Calculated properties

Task: estimate the r2SCAN result for Ba12Ir2Au5 [C2/m].
Answer: formation energy from the elements -0.5 eV per atom

Q: What does r2SCAN give for O₆OsPb₂ [P2₁/c]?
A: The perceptual lightness L* is 65, the CIELAB red-green coordinate a* is 3, the color parameter b* is 7 and the CIELAB chroma C* is 7.